Crystal	Space group	Functional	Result
monoclinic Rb2TeBr4I2	C2/m	HSE	unit cell volume 734.7 Å³; number of atoms in the cell 18; volume per atom 40.82 Å³
TiPt5Al	P4/mmm	r²SCAN	cell volume V 108.8 Å³; number of atoms in the cell 7; volume per atom 15.54 Å³
tetragonal W2B	I4/mcm	r²SCAN	cell volume (12 atoms) 147.1 Å³
orthorhombic YMg4Ru	Cmmm	r²SCAN	unit cell volume (Z = 8) 1033 Å³; volume per atom 21.53 Å³